Ga$_{4}$GeSb$_{2}$Se (I$\bar{4}$2m)
functional: r2SCAN
temperature coefficient of the conduction band edge at room temperature (fixed lattice): -0.05 meV/K
ZPR_c at fixed lattice constants: -8 meV
CBM renormalization at room temperature without thermal expansion: -19 meV